First-principles data

With r2SCAN, we obtain for titanium aluminum carbide 312 MAX phase an electrical resistivity along the a axis at 300 K of 12 micro-ohm cm and a ρ (I ∥ c) at 300 K of 63 micro-ohm cm. As measured, it has a resistivity of 35.3 μΩ cm (MAX phase, 300 K, residual resistivity ratio 1.95) and a resistivity of 99 μΩ cm (ceramic, along c). With r2SCAN, we obtain for AgN3O4 (Pbca) a CBM effective mass of 6.40 m0. Calculations on ScZr5 (P-62m) with r2SCAN yield an EFG tensor eigenvalue Vzz for Sc of 2.17 ×10²¹ V/m², an asymmetry parameter of the electric field gradient at Sc of 0.00, a size of the Sc NMR quadrupolar coupling CQ of 11.5 MHz and a highest NQR transition frequency for Sc of 2.47 MHz. With r2SCAN, we obtain for Cu3Mo2O10 (P21/c) a single-crystal elastic constant C46 of 3.2 GPa. With r2SCAN, we obtain for Ti3Ir2Au3 (P-62m) an EFG tensor eigenvalue Vzz for Ti of 5.28 ×10²¹ V/m², an asymmetry parameter of the electric field gradient at Ti of 0.48, a size of the Ti NMR quadrupolar coupling CQ of 31.5 MHz and a highest NQR transition frequency for Ti of 6.60 MHz. With r2SCAN, we obtain for HfCuSiAs (P4/nmm) a B0 of 136 GPa. With r2SCAN, we obtain for Y2CH2 (P-3m1) a G of 70.7 GPa, an E of 171 GPa, a Poisson ratio of 0.21, a ρ_calc of 4.56 g/cc, an incompressibility K of 98.5 GPa and a Ranganathan–Ostoja-Starzewski anisotropy index of 0.07. Calculations on alpha-dibismuth trimolybdenum dodecaoxide with r2SCAN yield an rms atomic displacement of bismuth per Cartesian direction at 0 K of 0.033 angstrom, an rms atomic displacement of molybdenum per Cartesian direction at 0 K of 0.037 angstrom and an rms atomic displacement of oxygen per Cartesian direction at 0 K of 0.063 angstrom.